Computed values

When hexagonal MnGa2SnO6 (space group P-6m2) is calculated with SevenNet-0 (machine-learned potential), the cell volume is 123.0 Å³ and the number of formula units Z is 1.

When trigonal Ga6P2AsSb3 (space group P3m1) is calculated with AM05, the cell volume (12 atoms) is 297.7 Å³.

We ran Stillinger-Weber (force field) on Cd2Hg4Se5S (space group Cm) and found that its cell volume is 659.4 Å³ and its number of atoms in the cell is 24.

We ran revPBE on orthorhombic Sr4V2O4(Se2O5)(SeO3)4 (space group Fdd2) (remark: it relaxed far from the starting structure) and found that its cell volume is 4554 Å³, its number of formula units Z is 8 and its volume per atom is 17.25 Å³.